Within PBEsol, CaAg2In in P4/mmm is found to have an in-plane ρ0 × λ (⊥ c) of 11.32 10⁻¹⁶ Ω m², a product of resistivity and electron mean free path along the c direction of 7.979 10⁻¹⁶ Ω m², a Poisson's ratio (Hill) of 0.338, an isotropic aggregate VP of 3.516 km/s, a polycrystalline transverse sound velocity of 1.741 km/s and a ΘD (elastic) of 209.4 K.
Within PBEsol, LaHf2Ni in P4/mmm is found to have an in-plane ρ0 × λ (⊥ c) of 13.26 10⁻¹⁶ Ω m², a product of resistivity and electron mean free path along the c direction of 12.28 10⁻¹⁶ Ω m², a Poisson's ratio (Hill) of 0.303, an isotropic aggregate VP of 3.471 km/s, a polycrystalline transverse sound velocity of 1.846 km/s and a ΘD (elastic) of 224.1 K.
Within r²SCAN, Ru2Ni in I4/mmm (keeping the Ru2Pt lattice) is found to have an in-plane ρ0 × λ (⊥ c) of 4.724 10⁻¹⁶ Ω m² and a product of resistivity and electron mean free path along the c direction of 8.746 10⁻¹⁶ Ω m².
La2PtAg in P4/mmm (keeping the Y2PtAg lattice) was studied in r²SCAN, where its in-plane ρ0 × λ (⊥ c) equals 7.582 10⁻¹⁶ Ω m² and its product of resistivity and electron mean free path along the c direction equals 10.17 10⁻¹⁶ Ω m².
Within PBEsol, Mg2ScAg in P4mm (on the lattice of Mg2ScCu) is found to have an in-plane ρ0 × λ (⊥ c) of 10.34 10⁻¹⁶ Ω m² and a product of resistivity and electron mean free path along the c direction of 12.08 10⁻¹⁶ Ω m².